Calculated properties

According to r2SCAN+rVV10 with independent particles and HSE06's gap, where absorption reaches 1 per μm, triclinic Al2Zn5Mg2O14H14Br4Cl2F4 (P-1, No. 2) (remark: by direct transitions alone, 0.12 eV above the indirect gap) has a photon energy at which the absorption coefficient reaches 1 μm⁻¹ of 3.12 eV.
At the r2SCAN with independent particles and HSE06's gap, where absorption reaches 1 per μm level, ZnSb2O4 (P42/mbc) (remark: by direct transitions alone, 0.14 eV above the indirect gap) shows a photon energy at which the absorption coefficient reaches 1 μm⁻¹ of 3.84 eV.
According to r2SCAN with independent particles and HSE06's gap, where absorption reaches 1 per μm, trirutile zinc antimonate (remark: 0.79 eV above the gap) has a photon energy at which the absorption coefficient reaches 1 μm⁻¹ of 3.55 eV.